Simulation summary

Ag3YP2S8 (C2/c) by DFT-r2SCAN -> dimensionless Fröhlich coupling strength for electrons 1.81, electron polaron binding energy 40 meV, m*_pol (electron) 1.1 mₑ, Fröhlich electron-phonon coupling parameter for holes 3.41, polaron binding energy Ep (holes) 79 meV
Ca2Ba2P2O (I4/mmm), at 300 K by r2SCAN+rVV10 -> 50% quantile of the κL-weighted phonon frequency distribution 47 cm-1, 90% quantile of the κL-weighted phonon frequency distribution 212 cm-1
ZnPtMg (Amm2) by DFT-r2SCAN -> Re εr at 633 nm wavelength -10, imaginary relative permittivity (2nk) at 633 nm 16
Heusler Co2NbAl (Fm-3m), (110) surface, slab: large by learned potential, on a structure that it relaxed and DFT didn't -> E_ads(H) from an ML potential on its own relaxed geometry without DFT relaxation -0.91 eV, E_ads(N) from an ML potential on its own relaxed geometry without DFT relaxation -1.84 eV, ΔE_H* − ΔE_N* (ML potential, geometry relaxed by the same potential and not by DFT) 0.93 eV